Computed values

A thallium interstitial in TlVO<sub>9</sub>S<sub>2</sub> (P2<sub>1</sub>2<sub>1</sub>2<sub>1</sub>) was studied in r²SCAN with HSE06 band edges (remark: further charges may be stable), where its transition level above valence band (+1/0) equals 1.88 eV and its transition level below conduction band (+1/0) equals 0.83 eV.

Within PBEsol, CaAg<sub>2</sub>SiS<sub>4</sub> (Pmn2<sub>1</sub>) (under biaxial strain of +3% in the (001) plane) is found to have an onset of strong absorption (10 per μm) of 2.961 eV, a reflectance at 589 nm of 23.62 %, a refractive index at 589 nm of 2.891, an extinction coefficient at 589 nm of 0.037, a refractive index at 193 nm of 1.994 and an extinction coefficient at 193 nm of 1.442.